Simulation summary

crystal, space group, method, result
bismuth trifluoride, Pm-3m, r2SCAN, volume of the unit cell 92.72 Å³; number of atoms in the cell 4
MoCoI₅, C2/m, r2SCAN+U+rVV10, conventional cell volume 959.8 Å³; number of atoms in the cell 28
PdCeSb, P6₃/mmc, HSE06, volume of the unit cell 148.7 Å³; number of formula units Z 2; volume per atom 24.79 Å³
PdGd₃, Pnma, r2SCAN, cell volume V (16 atoms) 463.7 Å³; volume per atom 28.98 Å³
Cd₂SSe, P4/mmm, PBEsol, volume of the conventional unit cell 84.36 Å³; number of atoms in the cell 4
InHf₈, I4/mmm, MACE-MPA-0 (machine-learned potential), unit cell volume 398.7 Å³; number of formula units Z 2; volume per atom 22.15 Å³
YCa₃Te₄, Cmmm, rMS-RPBEl, cell volume 518.4 Å³; number of atoms in the cell 16
CdPt₂YCa, C2, r2SCAN, volume of the unit cell 219.0 Å³; number of atoms in the cell 10; volume per atom 21.90 Å³
In₂TlF₇, Cmmm, r2SCAN, unit cell volume 306.0 Å³; number of formula units Z 2
Os₂W₂Ta₅, C2/m, PBE, unit cell volume 301.7 Å³; number of atoms in the cell 18
ZnCo₂Fe, Fm-3m, SevenNet-0 (machine-learned potential), cell volume V (Z = 4) 187.7 Å³; volume per atom 11.73 Å³
GaAu₂AgBa, I-4m2, PET-OMat-S (machine-learned potential), unit cell volume 247.5 Å³; number of atoms in the cell 10
PdClF₂, P1, r2SCAN, unit-cell volume (8 atoms) 124.8 Å³; volume per atom 15.60 Å³
Ba6MgAg, I4/mmm, r2SCAN+SOC, unit-cell volume (16 atoms) 828.1 Å³
strontium orthosilicate, Fddd, r2SCAN, unit cell volume 845.5 Å³; number of formula units Z 8; volume per atom 15.10 Å³
Mn2Ru4SiGe, P4/mmm, r2SCAN, cell volume V (8 atoms) 103.9 Å³
Ta₂Hf₃Ge₃C, P6₃/mcm, r2SCAN, conventional cell volume 288.5 Å³; number of atoms in the cell 18; volume per atom 16.03 Å³
ScIn3O6, R3, SevenNet-l3i5+D3(BJ) (machine-learned potential), "unit-cell volume (hexagonal axes, 30 atoms) 381.1 Å³"
In₂Y₇Se₃, C2/m, r2SCAN, conventional cell volume (Z = 2) 654.2 Å³; volume per atom 27.26 Å³
Li₂Sn(OH)₆·2H₂O, P2₁/c, r2SCAN, volume of the conventional unit cell 344.8 Å³; number of atoms in the cell 42; volume per atom 8.210 Å³
Cs2MnFeCl6, P-3m1, r2SCAN+U+rVV10, unit-cell volume 272.5 Å³; number of formula units Z 1
sodium beryllate, Ibam, r2SCAN, cell volume V (20 atoms) 202.8 Å³
Pb₄Si₅Ge₃, P3m1, PET-OMat-S (machine-learned potential), unit cell volume 337.8 Å³; number of formula units Z 1
Al₅Ge, Cmmm, r2SCAN, unit cell volume 194.9 Å³; number of formula units Z 2; volume per atom 16.24 Å³
TaNbRuCu, P2/m, HSE06, volume of the conventional unit cell (Z = 1) 61.14 Å³
Mo₂W₃Nb₃, Cmm2, SevenNet-l3i5 (machine-learned potential), unit cell volume 268.8 Å³; number of atoms in the cell 16; volume per atom 16.80 Å³
TiHf₃O₈, P4/mmm, PBEsol, volume of the conventional unit cell (12 atoms) 122.6 Å³
bcc technetium, -, PBE, cell volume V (2 atoms) 29.15 Å³
NbTaC, P3m1, PET-OMAD-S (machine-learned potential), unit cell volume 41.13 Å³; number of atoms in the cell 3; volume per atom 13.71 Å³
HfLi₈O₆, R-3, r2SCAN, volume of the unit cell (hexagonal axes) 393.8 Å³; number of formula units Z 3
gadolinium oxychloride, Pmmn, r2SCAN+rVV10, unit-cell volume (6 atoms) 133.4 Å³
rocksalt yttrium antimonide, Fm-3m, PBEsol, cell volume 229.2 Å³; number of formula units Z 4